First-principles data

CaCu3Sn2 in C2/m | r²SCAN | density of states at the Fermi level 0.35 per eV per atom
Co4SmB4 in P42/n, no. 86 | r²SCAN | density of states at the Fermi level 0.40 per eV per atom
SnY2La in Cmcm, no. 63 | r²SCAN | density of states at the Fermi level 0.80 per eV per atom
Sc2GeAs in Cmcm, no. 63 | r²SCAN | density of states at the Fermi level 0.32 per eV per atom
NaCl-type neodymium monoselenide | r2SCAN+rVV10 | density of states at the Fermi level 0.48 per eV per atom
Pd3As2 in Ibam, no. 72 | r²SCAN | density of states at the Fermi level 0.38 per eV per atom
GaTi10Sb6 in P-31m, no. 162 | r²SCAN | density of states at the Fermi level 0.65 per eV per atom
RuW2B2 in Pnnm, no. 58 | r²SCAN | density of states at the Fermi level 0.58 per eV per atom
Mn3MoV2B4 in Amm2, no. 38 | r²SCAN | density of states at the Fermi level 0.39 per eV per atom
RhPtSn2 in P-3m1 | r²SCAN | density of states at the Fermi level 0.38 per eV per atom
Al3RhSc4 in P4/mmm, no. 123 | r²SCAN | density of states at the Fermi level 0.43 per eV per atom
hexagonal RuZrAs | r²SCAN | density of states at the Fermi level 0.79 per eV per atom
Zn4La3Si2 in C2/m, no. 12 | r²SCAN | density of states at the Fermi level 0.62 per eV per atom
PtMn4Nb in F-43m, no. 216 | r²SCAN | density of states at the Fermi level 0.84 per eV per atom
CuIrScY in F-43m, no. 216 | r²SCAN | density of states at the Fermi level 0.57 per eV per atom
Cu3BaSi2 in C2/m, no. 12 | r²SCAN | density of states at the Fermi level 0.41 per eV per atom
GaAuSc2 in P4/mmm, no. 123 | r²SCAN | density of states at the Fermi level 0.51 per eV per atom
Zr2Te3 in C2/c, no. 15 | r2SCAN+rVV10 | density of states at the Fermi level 0.55 per eV per atom
Ba3MgZn2 in P4/mmm | r²SCAN | density of states at the Fermi level 0.75 per eV per atom
RuYB in P-6m2, no. 187 | r²SCAN | density of states at the Fermi level 0.40 per eV per atom
Ni2Y in Fd-3m, no. 227 | r²SCAN | density of states at the Fermi level 0.39 per eV per atom
Zn3AgBa2 in Cm, no. 8 | r²SCAN | density of states at the Fermi level 0.76 per eV per atom
ZnCa2Si3 in Fmmm, no. 69 | r²SCAN | density of states at the Fermi level 0.34 per eV per atom
Mo5Pt4 in I4/mmm | r²SCAN | density of states at the Fermi level 0.75 per eV per atom